Simulation summary

C18H20N2NiO4 [P-1, no. 2] | r²SCAN+rVV10 | formation energy -0.18 eV/atom
Ni19Ge12 [C2, no. 5], (110) surface plane, top layer Ni6Ge2, then NiGe2 | r²SCAN | work function 4.85 eV